Calculated properties

SiTaC2 in R-3m by r2SCAN → lowest Γ-point phonon frequency excluding acoustic modes (imaginary reported as negative) 152.1 cm⁻¹, phonon-limited basal-plane resistivity at 300 K 21.86 micro-ohm cm, c-axis electron-phonon resistivity at 300 K 17.91 micro-ohm cm, electron-phonon coupling constant λ 0.607, electron mean free path at 300 K 5.889 nm
cubic potassium tantalate, +2.4% biaxial strain in the (001) plane by PBEsol → lowest Γ-point phonon frequency excluding acoustic modes (imaginary reported as negative) -192.9 cm⁻¹
LiZnN (lithium zinc nitride) in F4̄3m, cubic, at 5 GPa by PBEsol → lowest Γ-point phonon frequency excluding acoustic modes (imaginary reported as negative) 366.0 cm⁻¹, isotropic average of the lattice thermal conductivity tensor at 300 K 18.94 W/(m·K), Tr(κ_L)/3 at 300 K with zero isotopic mass variance 23.55 W/(m·K)
alpha-hafnium, +6.75% shear strain between [1-100] and [11-20] by PET-OMat-S (machine-learned potential) → lowest Γ-point phonon frequency excluding acoustic modes (imaginary reported as negative) 70.50 cm⁻¹